With PET-OMAD-S (machine-learned potential), we obtain for NbTaN2 (P-6m2) a unit cell volume of 125.3 Å³ and a number of atoms in the cell of 12.
Calculations on GeSi2O6 (C2) with CHGNet 0.3.0 (machine-learned potential) yield a volume of the conventional unit cell of 249.2 Å³ and a number of atoms in the cell of 18.
With DFT-HSE06, we obtain for Ca2SiO4 (C2/c) a volume of the conventional unit cell (Z = 4) of 382.1 Å³.
Calculations on Cs2LiAuCl6 (I4/mmm) with r²SCAN+rVV10 yield a unit-cell volume of 556.8 Å³ and a number of formula units Z of 2.
With DFT-PBEsol, we obtain for TiNbAsSe (Pmc21) a unit cell volume of 137.6 Å³ and a number of formula units Z of 2.
Calculations on the barium silver hafnium selenide BaAg2HfSe4 (I222) with PET-OMat-S+D3(BJ) (machine-learned potential) yield a volume of the conventional unit cell (Z = 2) of 438.4 Å³.
Calculations on SbOI3 (C2/m) with rev-vdW-DF2 yield a cell volume (Z = 4) of 631.8 Å³ and a volume per atom of 31.59 Å³.
Calculations on tetragonal PbTiO3 (P4mm) with revPBE yield a unit-cell volume (5 atoms) of 73.53 Å³ and a volume per atom of 14.71 Å³.
Calculations on Bi3SbS3Te3 (Cm) with DFT-PBEsol yield a cell volume (20 atoms) of 591.9 Å³ and a volume per atom of 29.60 Å³.
With GFN1-xTB (tight binding), we obtain for hcp Ru (P63/mmc) a volume of the unit cell (2 atoms) of 28.12 Å³ and a volume per atom of 14.06 Å³.
Calculations on AuNiO2 (R-3m) with DFT-PBEsol yield a unit cell volume (hexagonal axes) of 133.8 Å³ and a number of atoms in the cell of 12.
With r²SCAN+rVV10, we obtain for the lithium gallium germanide LiGaGe (P63mc) a volume of the unit cell (6 atoms) of 101.2 Å³ and a volume per atom of 16.87 Å³.
With r²SCAN+rVV10, we obtain for Si2O3NH (R3m) a unit-cell volume (hexagonal axes) of 960.1 Å³ and a number of atoms in the cell of 63.
Calculations on Hf4AlAsN2 (P-6m2) with DFT-r2SCAN yield a unit cell volume of 123.8 Å³ and a number of formula units Z of 1.
Calculations on Zn3SeS2 (Cc) with DFT-r2SCAN yield a cell volume of 493.7 Å³ and a number of formula units Z of 4.
Calculations on the potassium silver gold telluride K2AgAuTe2 (P-6m2) with r²SCAN+D3(BJ)-ATM yield a volume of the conventional unit cell of 184.0 Å³ and a number of atoms in the cell of 6.